BN/GeI2 vdW heterojunction by r2SCAN+rVV10 with HSE06 band edges => CBO (BN relative to GeI2) 2.53 eV
HfSSe on PtSeTe by r2SCAN+rVV10 with HSE06 band edges (remark: unreliable, as it has next to no gap) => CBO (HfSSe relative to PtSeTe) -0.964 eV
PtTe2 on HfSe2 by r2SCAN+rVV10 with HSE06 band edges (remark: unreliable, as it has next to no gap) => CBO (PtTe2 relative to HfSe2) 0.701 eV
MgI2 on GeS by r2SCAN+rVV10 with HSE06 band edges => CBO (MgI2 relative to GeS) 0.558 eV
In2Se3-oct on ZrSeS by r2SCAN+rVV10 with HSE06 band edges => CBO (In2Se3-oct relative to ZrSeS) -0.529 eV
PdSe2/MoTe2 vdW heterojunction by r2SCAN+rVV10 with HSE06 band edges => CBO (PdSe2 relative to MoTe2) 0.0797 eV
InSe/PtO2 vdW heterojunction by r2SCAN+rVV10 with HSE06 band edges => CBO (InSe relative to PtO2) 0.635 eV
In2Se3-tet on WTe2 by r2SCAN+rVV10 with HSE06 band edges => CBO (In2Se3-tet relative to WTe2) -0.345 eV
Mo0.75W0.25S2 on WTeS by r2SCAN+rVV10 with HSE06 band edges => CBO (Mo0.75W0.25S2 relative to WTeS) 0.275 eV
PdSe2/WTe2 vdW heterojunction by r2SCAN+rVV10 with HSE06 band edges => CBO (PdSe2 relative to WTe2) -0.0301 eV
MoSeTe/WTeS vdW heterojunction by r2SCAN+rVV10 with HSE06 band edges => CBO (MoSeTe relative to WTeS) 0.893 eV
PbFI/In2Se3-oct vdW heterojunction by r2SCAN+rVV10 with HSE06 band edges => CBO (PbFI relative to In2Se3-oct) 1.15 eV
W0.5Mo0.5S2/HfSSe vdW heterojunction by r2SCAN+rVV10 with HSE06 band edges => CBO (W0.5Mo0.5S2 relative to HfSSe) 0.767 eV
antimonene/WSe2 vdW heterojunction by r2SCAN+rVV10 with HSE06 band edges => CBO (antimonene relative to WSe2) 0.0890 eV
GeI2/PtO2 vdW heterojunction by r2SCAN+rVV10 with HSE06 band edges => CBO (GeI2 relative to PtO2) 1.06 eV